First-principles data

Ag₃La₄Sb₈ (I4̄2m) was studied in r2SCAN+rVV10, where its ρ × λ (worst axis) equals 49.4 ×10⁻¹⁶ Ω m².